{"compound": "U(PO4)(OH)", "space_group": "Cmce", "method": "r²SCAN+U", "V_zz(H) [×10²¹ V/m²]": 4.21, "EFG asymmetry parameter η at the H site": 0.04, "magnitude of C_Q(H) [MHz]": 0.291, "highest nuclear quadrupole resonance frequency of hydrogen [MHz]": 0.221, "V_zz(P) [×10²¹ V/m²]": -2.34, "EFG asymmetry parameter η at the P site": 0.91}